First-principles data

[r2SCAN+rVV10] vacancy-ordered double perovskite TcCs₂Cl₆: formation energy from the elements = -1.79 eV/atom
[DFT-r2SCAN] Tc₂Dy₅O₁₂ [C2/m]: formation energy from the elements = -3.21 eV/atom
[DFT-PBE] alpha-BeCl2 [Ibam]: formation energy from the elements = -1.47 eV/atom [observed: formation enthalpy = -494 kJ/mol (SiS2 type)]
[DFT-HSE06] Ge₅P₆ [C2/m]: formation energy from the elements = 0.01 eV/atom
[r2SCAN+U] PtCuLiO₄ [Imma]: formation energy from the elements = -1.06 eV/atom
[DFT-r2SCAN] Zr₃Se₂S₂ [C2/m]: formation energy from the elements = -1.71 eV/atom
[r2SCAN+rVV10] C5H6N4O4 [P21/c]: formation energy from the elements = -0.09 eV/atom
[r2SCAN+rVV10] BiSrCs [P4/nmm]: formation energy from the elements = -0.91 eV/atom